Simulation summary

r²SCAN predicts that Mg2ZnSi in Amm2, No. 38 has a plasma frequency of 5.83 eV, a rms Fermi velocity of 9.86 ×10⁵ m/s, a resistivity times mean free path of 14.8 ×10⁻¹⁶ Ω m², a lowest plasma frequency of 4.91 eV, a highest plasma frequency of 6.55 eV and a resistivity times mean free path along best axis of 11.9 ×10⁻¹⁶ Ω m².
r²SCAN+rVV10 gives the Sr2Pt (211) surface in Fm-3m, No. 225 a surface energy of 0.7 J/m².
r²SCAN gives neodymium cuprate (Nd2CuO4) in Cmce, No. 64 an elastic constant (C44) of 67.7 GPa, an elastic constant (C55) of 97.5 GPa and an elastic constant (C66) of 42.3 GPa.
r²SCAN with HSE06 band edges predicts that the V_Se defect in ordered Cu3Ta0.5Nb0.5Se4 in F-43m, No. 216 (site 16e at 0.62 0.62 0.62) has a zero phonon line (electron capture at charge +1) of 1.36 eV, a relaxation energy (electron capture at charge +1) of 0.37 eV, a mean phonon energy (electron capture at charge +1) of 9 meV, a lower bound on the Huang Rhys factor (electron capture at charge +1) of 40.5, a classical barrier to nonradiative capture (electron capture at charge +1) of 0.66 eV and an emission peak if radiative (electron capture at charge +1) of 0.99 eV.
r²SCAN gives CaVGe3 in P63/mmc, No. 194 a plasma frequency of 2.11 eV, a rms Fermi velocity of 2.93 ×10⁵ m/s and a resistivity times mean free path of 34.9 ×10⁻¹⁶ Ω m².
r²SCAN gives Ni3Si in P63/mmc a shear modulus of 79 GPa and a Young's modulus of 213 GPa. In experiments on Ni3Si (Pm-3m), the Young's modulus is 139.3 GPa.
r²SCAN gives K2NaAsBr2Cl4 in I4/mmm, No. 139 a lowest optical phonon at the zone centre (negative if imaginary) of -62.97 cm⁻¹, a mean electronic relative permittivity of 3.177, a long-wavelength refractive index (mean over directions) of 1.782 and a birefringence (extraordinary less ordinary index) of 0.092.
r²SCAN+rVV10 gives C10H6Cd2O10 in C2/c an electron density of states mass of 3.8 m_e, an effective density of conduction states at 300 K of 1.8e+20 per cm³, a distance to the next conduction band of 0.30 eV, a hole mass of 25 m_e, a hole density of states mass of 16 m_e and an effective density of valence states at 300 K of 1.7e+21 per cm³.
GGA-PBEsol predicts that Ga5AlP2Sb4 in P3m1, No. 156 has a formation energy of -0.1 eV per atom.
r²SCAN+rVV10 with HSE06 band edges predicts that the V_Se defect in Sr6SeS5 in C2/m, No. 12 (in the growth that favours it most) (remark: further charges may be stable) has a formation energy with Fermi level at valence band top (charge +2) of -3.91 eV, a formation energy with Fermi level at valence band top (charge +1) of -2.39 eV and a formation energy with Fermi level at valence band top (charge 0) of 0.44 eV.
r²SCAN gives ScMg2In in Cmcm, No. 63 a plasma frequency of 3.68 eV, a rms Fermi velocity of 5.14 ×10⁵ m/s, a resistivity times mean free path of 20.3 ×10⁻¹⁶ Ω m², a lowest plasma frequency of 3.31 eV, a highest plasma frequency of 4.12 eV and a resistivity times mean free path along best axis of 17.3 ×10⁻¹⁶ Ω m².
r²SCAN predicts that V5Au7 in C2/m, No. 12 (remark: doubtful) has a net magnetic moment of 0.2 μB per atom.